At the GGA-PBE level, Pd7Se2 (P2_1/c, monoclinic) shows a volume of the conventional unit cell of 290.7 Å³, a number of formula units Z of 2 and a volume per atom of 16.15 Å³. At the r²SCAN level, VNiP (P4/nmm, tetragonal) shows a volume of the conventional unit cell (Z = 2) of 69.54 Å³. At the ωB97X level, Mg4ZnCdO6 (C2, monoclinic) shows a volume of the conventional unit cell of 246.2 Å³ and a number of atoms in the cell of 24. According to r²SCAN+U, KNaV2O6 (C2, monoclinic) has a volume of the conventional unit cell of 621.6 Å³, a number of formula units Z of 4 and a volume per atom of 15.54 Å³. At the SevenNet-l3i5+D3(BJ) (machine-learned potential) level, InGaAl2O6 (R3, rhombohedral) shows a volume of the conventional unit cell (hexagonal axes, 30 atoms) of 294.7 Å³. According to r²SCAN, Li8Ag32IF39 (P4, tetragonal) has a volume of the conventional unit cell of 1074 Å³ and a number of formula units Z of 1. At the PET-MAD-S 1.6 (machine-learned potential) level, NaCaAt3 (P6_3/mmc, hexagonal) shows a volume of the conventional unit cell (Z = 2) of 480.9 Å³. According to GGA-PBEsol, Ni2GaAl (P4/mmm, tetragonal) has a volume of the conventional unit cell of 47.14 Å³, a number of formula units Z of 1 and a volume per atom of 11.78 Å³. At the r²SCAN level, AgAu2Zn6 (C2/m) shows a volume of the conventional unit cell (18 atoms) of 273.1 Å³. According to DFT-LDA, Ca2MgTe2S (Immm, orthorhombic) has a volume of the conventional unit cell of 310.6 Å³ and a number of atoms in the cell of 12. According to r²SCAN, Mg2CuSn (P4/mmm, tetragonal) has a volume of the conventional unit cell (Z = 1) of 77.09 Å³ and a volume per atom of 19.27 Å³. According to r²SCAN, AgInTe2O8 (C2/m, monoclinic) has a volume of the conventional unit cell (Z = 2) of 383.8 Å³. At the HSE06+D3 level, Zn2P2S6 (C2/m, monoclinic) shows a volume of the conventional unit cell (20 atoms) of 378.8 Å³. At the r²SCAN level, Co16Ni8Au3 (P-3m1, trigonal) shows a volume of the conventional unit cell (27 atoms) of 312.9 Å³. At the r²SCAN level, Ni5Ag3 (Cmmm) shows a volume of the conventional unit cell (Z = 2) of 207.8 Å³. According to PET-OMat-S (machine-learned potential), VRh2Pt (Ama2) has a volume of the conventional unit cell of 225.6 Å³, a number of formula units Z of 4 and a volume per atom of 14.10 Å³.